{"compound": "LiSrCoF6", "space_group": "P21/c", "method": "r²SCAN+U", "S_vib at 50 K [J/(mol K)]": 18.0, "S_vib at 100 K [J/(mol K)]": 62.1, "S_vib at 200 K [J/(mol K)]": 152.1, "S_vib at 298 K [J/(mol K)]": 223.2, "S_vib at 600 K [J/(mol K)]": 367.2, "S_vib at 1000 K [J/(mol K)]": 478.8}
{"compound": "Ti3MoCo2", "space_group": "P4/mmm", "method": "r²SCAN", "energy above the convex hull [meV atom⁻¹]": 37, "cohesion energy [eV/atom]": 5.13, "DOS at EF [per eV per atom]": 0.70, "unrenormalised electronic heat capacity coefficient [mJ/(mol K²)]": 9.96, "mass density [g/cm3]": 7.00}
{"compound": "Y₂BiO₅", "space_group": "P1̄", "method": "PET-MAD, harmonic, at constant volume, on a structure that the potential relaxed and DFT didn't", "harmonic phonon heat capacity at 298 K calculated with a machine-learned potential [J/(mol K)]": 163.2}
{"compound": "fluorite-type CoSi2", "space_group": "Fm-3m", "observed": "Sommerfeld coefficient 3.69 mJ/(mol K²) (low-temperature specific heat)", "method": "PBEsol+DMFT", "Sommerfeld coefficient γ [mJ/(mol K²)]": 2.610}
{"compound": "Ce₂PuHf₃N₆", "space_group": "C2/m", "method": "r²SCAN", "energy above the convex hull [meV atom⁻¹]": 11, "cohesion energy [eV/atom]": 6.77, "DOS at EF [per eV per atom]": 0.58, "unrenormalised electronic heat capacity coefficient [mJ/(mol K²)]": 16.6, "mass density [g/cm3]": 11.75, "energy of formation including the spin-orbit interaction [eV/atom]": -1.855}
{"compound": "Mg2ZrTi", "system": "(110) film, about 8 Å thick", "method": "PBEsol+DMFT", "Sommerfeld coefficient γ [mJ/(mol K²)]": 12.776}
{"compound": "Ca₂PtZn₄Ga₃", "space_group": "P4̄m2", "method": "r²SCAN", "energy above the convex hull [meV atom⁻¹]": 70, "cohesion energy [eV/atom]": 2.89, "DOS at EF [per eV per atom]": 0.42, "unrenormalised electronic heat capacity coefficient [mJ/(mol K²)]": 9.9, "mass density [g/cm3]": 6.63, "energy of formation including the spin-orbit interaction [eV/atom]": -0.456}
{"compound": "Sr₃Au₄Bi₄", "space_group": "Immm", "method": "r²SCAN+rVV10", "energy above the convex hull [meV atom⁻¹]": 70, "cohesion energy [eV/atom]": 3.46, "DOS at EF [per eV per atom]": 0.25, "unrenormalised electronic heat capacity coefficient [mJ/(mol K²)]": 6.5, "mass density [g/cm3]": 9.81, "energy of formation including the spin-orbit interaction [eV/atom]": -0.592}